Calculated properties

Crystal	Space group	Method	Orbital moments (spins along b, Cr) [μB]
SnCrKO4	Pm, no. 6	r²SCAN+SOC	-0.024